First-principles data

Ba8PtAg2Au (P2/m) was studied in r2SCAN meta-GGA, where its nearest neighbours (Ba–Pt) equals 3.16 Å, its nearest neighbours (Ba–Au) equals 3.28 Å and its nearest neighbours (Ba–Ag) equals 3.35 Å.
Within PET-OMAD-S (machine-learned potential), Cd5 S1 Se2 Te2 (P1) is found to have a formation energy of -0.5 eV/atom.
Within r2SCAN meta-GGA, Ir4 La2 Sb1 Sn3 (P$\bar{4}$m2) is found to have an interband ε2 (3 eV) of 11 and an interband ε2 (5 eV) of 8.2.
Within DFT (PBEsol), Cu2 Zr3 (I4/mmm) is found to have a lowest optical phonon at the zone centre (negative if imaginary) of 106.0 cm⁻¹.
A neutral missing Si atom in Ru2 Si2 Y1 (I4/mmm) (Si-rich) was studied in r2SCAN meta-GGA, where its unrelaxed formation energy equals 5.08 eV and its change of net moment equals 0.0 μB.
Within r2SCAN meta-GGA, Zr3Ti2Bi3 (P63/mcm) is found to have a magnetisation of 0.091 T and a spin polarisation at Fermi level of 35 %.
Within r2SCAN meta-GGA, La2Ni3IrSi4 (P4mm) is found to have a nearest neighbours (Ni–Si) of 2.37 Å, a nearest neighbours (Ir–Si) of 2.44 Å, a nearest neighbours (La–Si) of 3.12 Å and a nearest neighbours (La–Ni) of 3.16 Å.
Within r2SCAN+U, Ba3 Cr2 O9 Pu1 (P$\bar{3}$m1) is found to have a nearest neighbours (Cr–O) of 1.98 Å, a nearest neighbours (Pu–O) of 2.08 Å and a nearest neighbours (Ba–O) of 2.78 Å.
Within r2SCAN meta-GGA, Al4 In1 S7 (Pmn2$_{1}$) (600 K) is found to have a cubic forces at classical thermal displacements percent of harmonic of 25, a four phonon percent of heat carrying phonons scattering of 19 and a tunnelling percent of conductivity of 15.
Within r2SCAN+rVV10, Ag3 Br8 Mg1 Rb3 (R$\bar{3}$m) is found to have an electron density of states mass of 0.33 m_e, an effective density of conduction states at 300 K of 4.7e+18 per cm³, a distance to the next conduction band of 1.42 eV, a hole mass of 2.7 m_e, a hole density of states mass of 7.5 m_e and an effective density of valence states at 300 K of 5.1e+20 per cm³.
Within r2SCAN meta-GGA, Ir1 Ta2 Ti1 (Ama2) is found to have a plasma frequency of 3.99 eV, a rms Fermi velocity of 4.02 ×10⁵ m/s, a resistivity times mean free path of 13.1 ×10⁻¹⁶ Ω m², a lowest plasma frequency of 3.75 eV, a highest plasma frequency of 4.17 eV and a resistivity times mean free path along best axis of 12.1 ×10⁻¹⁶ Ω m².
Within r2SCAN meta-GGA, RbPa(BO3)2 (C2/c) is found to have a distance to the next valence band of 0.00 eV.
Within r2SCAN with HSE06 band edges, Si (110) covered by ZrNi$_{2}$Si$_{2}$ (remark: this method failed its lab check) is found to have an electron barrier of 0.51 eV and a hole barrier of 0.61 eV.
Within DFT (PBEsol), Rb2MgCl4 (I4/mmm) is found to have a lowest optical phonon at the zone centre (negative if imaginary) of 51.54 cm⁻¹, a mean electronic relative permittivity of 2.658, a long-wavelength refractive index (mean over directions) of 1.630 and a birefringence (extraordinary less ordinary index) of -0.013.
Within HSE06+SOC, holes in vacancy-ordered double perovskite Rb2SnBr6 (Fm-3m) is found to have a Seebeck coefficient at 900 K (doping 1e+18 per cm³) of 766 μV/K, a Seebeck coefficient at 900 K (doping 1e+19 per cm³) of 568 μV/K, a Seebeck coefficient at 900 K (doping 1e+20 per cm³) of 371 μV/K and a Seebeck coefficient at 900 K (doping 1e+21 per cm³) of 180 μV/K.
Within r2SCAN+rVV10, Eu2CdP2 (Cmc21) is found to have a net magnetic moment of 2.8 μB/atom.